HfTaCN in P4/mmm was studied in PET-OMAD-S (machine-learned potential), where its lowest optical-branch frequency at the BZ center (negative for an imaginary mode) equals 131.5 cm^-1, its direction-averaged CLTE at 300 K equals 6.172 ×10⁻⁶ K⁻¹, its linear thermal expansion coefficient perpendicular to the c axis at 300 K equals 6.876 ×10⁻⁶ K⁻¹, its c-axis coefficient of thermal expansion (CTE) at 300 K equals 4.763 ×10⁻⁶ K⁻¹, its overall Grueneisen parameter (T = 300 K) equals 1.786 and its CP(T = 300 K) equals 76.68 J/(mol K).

Within a learned potential, quasi-harmonic to first order, at constant pressure, on a structure that the potential relaxed and DFT didn't, orthorhombic Cu2Ag2BaS3 in Cmcm is found to have a MLIP-predicted specific heat at constant pressure at 300 K of 194.4 J/(mol K).

cubic SnNb6Sb in Pm-3 was studied in PBEsol, where its direction-averaged CLTE at 300 K equals 7.052 ×10⁻⁶ K⁻¹, its overall Grueneisen parameter (T = 300 K) equals 1.736, its CP(T = 300 K) equals 196.16 J/(mol K) and its standard entropy at 298.15 K equals 265.44 J/(mol K).

Within PET-OMAD-S (machine-learned potential), B2 TiRu in Pm-3m (at 9 GPa) is found to have a direction-averaged CLTE at 300 K of 6.791 ×10⁻⁶ K⁻¹, an overall Grueneisen parameter (T = 300 K) of 1.811, a CP(T = 300 K) of 45.46 J/(mol K) and a standard entropy at 298.15 K of 50.40 J/(mol K).